DFT results

| Crystal | Symmetry | System | Theory | Remark | Result |
|---|---|---|---|---|---|
| Hg2Zn2Se3Te | R3m | Sb substituting for Te, 1 in 4 | AM05 | doubtful: the moment doesn't fit the electron count, so bands are partly filled on this k-mesh | net spin moment of the cell 0.631 μB; largest spin moment on one atom 0.099 μB |
| Cd₃Hg₅Te₈ | Cm, #8 | Bi-on-Te substitution (BiTe) (site 6 of 8), 1 in 16 | DFT (r2SCAN) | doubtful: the moment doesn't fit the electron count, so bands are partly filled on this k-mesh | net spin moment of the cell 0.665 μB; largest spin moment on one atom 0.149 μB |
| Ba₃UAgS₆ | R3̄c, #167 | Ta-on-U substitution (TaU), 1 in 4 | DFT (PBEsol) | - | net spin moment of the cell 3 μB; largest spin moment on one atom 1.029 μB |
| Y₄OsBr₄ | C2/c, #15 | Co-on-Os substitution (CoOs), 1 in 4 | vdW-DF2 | - | net spin moment of the cell 1.001 μB; largest spin moment on one atom 0.899 μB |
| TiPdPb | F-43m | Ga substituting for Pb, 1 in 8 | OFR2 | doubtful | net spin moment of the cell 0.406 μB; largest spin moment on one atom 0.073 μB |
| MgSc₂SnN₄ | Pmm2, #25 | neutral N vacancy (VN) (next to 2 Mg, 2 Sc and 1 Sn), 32-atom cell | r2SCAN+D3(BJ)-ATM | doubtful | net spin moment of the cell 0.111 μB; largest spin moment on one atom 0.003 μB |
| YGaAl2N4 | Pm | Zn substituting for Ga, 1 in 4 | r2SCAN+rVV10 | - | net spin moment of the cell 1 μB; largest spin moment on one atom 0.206 μB |
| MgFeAlO4 | Imma | neutral Fe-on-Mg antisite, 28-atom cell | PBEsol+SOC | - | net spin moment of the cell 3.995 μB; largest spin moment on one atom 3.861 μB; largest orbital moment on one atom, in size 0.111 μB |
| Cu3Au-type CrPt₃ | - | Ag-on-Cr substitution (AgCr), 1 in 8 | LDA (VWN) | doubtful | net spin moment of the cell 16.84 μB |
| wolframite-type MgWO4 | P2/c | Ag substituting for W, 1 in 4 | optB86b-vdW | - | net spin moment of the cell 0.999 μB; largest spin moment on one atom 0.318 μB |
| In₅AlP₆ | C2, #5 | neutral native P interstitial (Pᵢ), 36-atom cell | HLE17 | - | net spin moment of the cell 1 μB; largest spin moment on one atom 0.305 μB |
| Ba₂OsHO₆ | Cm, #8 | neutral O vacancy (VO) (site 5 of 5), 30-atom cell | r2SCAN+rVV10 | not the ground state | net spin moment of the cell 5 μB; largest spin moment on one atom 0.833 μB |
| Y₄Al₄O₁₁ | Pm, #6 | Ca-on-Y substitution (CaY) (site 1 of 4), 1 in 8 | DFT (r2SCAN) | doubtful | net spin moment of the cell 1 μB |
| gamma-Si3N4 | Fd-3m | Rh substituting for Si (4-fold site), 16.7% Rh | TASK | doubtful: the moment doesn't fit the electron count, so bands are partly filled on this k-mesh | net spin moment of the cell 0.758 μB; largest spin moment on one atom 0.551 μB |
| VMo₂TaS₈ | Pmm2, #25 | neutral Mo vacancy (Vac_Mo) (site 1 of 2), 24-atom cell | HISS | - | net spin moment of the cell 0.001 μB; largest spin moment on one atom 1.089 μB |
| In₅Ga₃As₈ | Pm, #6 | Sn-on-As substitution (SnAs) (site 4 of 8), 1 in 16 | TM | doubtful: the moment doesn't fit the electron count, so bands are partly filled on this k-mesh | net spin moment of the cell 0.630 μB; largest spin moment on one atom 0.145 μB |